Computed values

cubic KTO
functional: r2SCAN+rVV10
cell volume V (5 atoms): 63.10 Å³

KHgAs in No. 194
functional: r2SCAN
cell volume V: 179.3 Å³
number of atoms in the cell: 6

ScSi3 in Pm-3m
functional: PET-OMat-S (machine-learned potential)
cell volume V (Z = 1): 62.13 Å³

NbZrTa2Si2 in No. 42
functional: HSE06
cell volume V: 401.2 Å³
number of atoms in the cell: 24

TiIrPt2 in No. 123
functional: r2SCAN
cell volume V: 58.92 Å³
number of formula units Z: 1

Cs2Au2Br3Cl3 in Fmm2
functional: PBE
cell volume V (40 atoms): 1408 Å³
volume per atom: 35.21 Å³

SrLaCuO4 in No. 107
functional: r2SCAN
cell volume V: 183.9 Å³
number of atoms in the cell: 14

Ac2PtGe in No. 38
functional: r2SCAN
cell volume V (8 atoms): 234.2 Å³